First-principles data

According to r2SCAN meta-GGA, trigonal K2SO3 (potassium sulfite) in P-3m1 has a mean electronic relative permittivity of 2.400, a long-wavelength refractive index (mean over directions) of 1.549 and a birefringence (extraordinary less ordinary index) of -0.034.